DFT results

r2SCAN with HSE06 band edges run on Al4CaS7 [Pmn21], aluminum-on-calcium antisite, Δμ at the growth limit of lowest defect ΔHf finished: defect formation energy ΔHD,q (q = +1, EF = EV) = -1.32 eV, defect formation energy ΔHD,q (q = 0, EF = EV) = 0.83 eV, defect formation energy ΔHD,q (q = -1, EF = EV) = 4.00 eV
r2SCAN with HSE06 band edges run on Ca4SiN4 [P21/c], calcium self-interstitial, Δμ at the growth limit of lowest defect ΔHf (remark: further charges may be stable) finished: defect formation energy ΔHD,q (q = +1, EF = EV) = 2.02 eV, defect formation energy ΔHD,q (q = 0, EF = EV) = 4.45 eV
r2SCAN with HSE06 band edges run on IrRhHf2As2 [Pm], sulfur dopant on an arsenic site, Wyckoff position 1b at (0.12, 0.5, 0.88), most favourable chemical potential limit for the defect finished: defect formation energy ΔHD,q (q = +1, EF = EV) = 1.38 eV, defect formation energy ΔHD,q (q = 0, EF = EV) = 1.94 eV
r2SCAN with HSE06 band edges run on Zr7Cu4S16 [R3m], aluminum dopant on a zirconium site, Wyckoff site 3a, (x, y, z) = (0, 0, 0.81), atomic chemical potentials minimizing the defect formation energy (remark: further charges may be stable) finished: defect formation energy ΔHD,q (q = +1, EF = EV) = 1.46 eV, defect formation energy ΔHD,q (q = -1, EF = EV) = 1.59 eV
r2SCAN+rVV10 with HSE06 band edges run on BiYSe3 [P21/m], selenium-on-bismuth antisite, Δμ at the growth limit of lowest defect ΔHf finished: defect formation energy ΔHD,q (q = +1, EF = EV) = 0.92 eV, defect formation energy ΔHD,q (q = 0, EF = EV) = 1.66 eV, defect formation energy ΔHD,q (q = -1, EF = EV) = 2.60 eV, defect formation energy ΔHD,q (q = -2, EF = EV) = 4.27 eV, defect formation energy ΔHD,q (q = -3, EF = EV) = 4.89 eV
r2SCAN+rVV10 with HSE06 band edges run on BiI3 [P-31m], Pb on Bi's site, in equilibrium with the phases into which the crystal would decompose finished: defect formation energy ΔHD,q (q = -1, EF = EV) = 2.02 eV
r2SCAN with HSE06 band edges run on Ga2Si2O7 [P21/c], vanadium dopant on a gallium site, Δμ at the growth limit of lowest defect ΔHf finished: defect formation energy ΔHD,q (q = +2, EF = EV) = -3.63 eV, defect formation energy ΔHD,q (q = +1, EF = EV) = -2.65 eV, defect formation energy ΔHD,q (q = -1, EF = EV) = 5.47 eV
r2SCAN with HSE06 band edges run on BiAsO4 [P21/c], Cl on O's site, site 4e at 0.16 0.5 0.24, in the growth that favours it most finished: defect formation energy ΔHD,q (q = +1, EF = EV) = -0.87 eV, defect formation energy ΔHD,q (q = 0, EF = EV) = 2.79 eV, defect formation energy ΔHD,q (q = -1, EF = EV) = 5.46 eV